Calculated properties

r2SCAN+rVV10 run on NaTlTcCl6 (P-31c) finished: energy above hull (E_hull) = 63 meV per atom, E_coh per atom = 3.34 eV atom⁻¹, ρ_calc = 3.51 g/cm3, energy of formation including the spin-orbit interaction = -1.323 eV atom⁻¹
r2SCAN+rVV10 shifted to the HSE06 gap run on trigonal Sn2Sb2Te5 (#164) finished: long-wavelength refractive index = 6.74, high-frequency dielectric constant ε∞ = 45.4, real part of the complex refractive index at 589 nm = 3.84, optical anisotropy Δn in the long-wavelength limit = 0.486, double refraction for 589 nm light = 0.430, direct absorption edge (α = 1 μm⁻¹) = 0.54 eV